## AlGeBi in I4/mmm
r2SCAN+rVV10 results
net magnetisation per formula unit: 0.00 μ_B

## TiTa2Se4 in C2/m
HISS results
net magnetisation per formula unit: 1.44 μ_B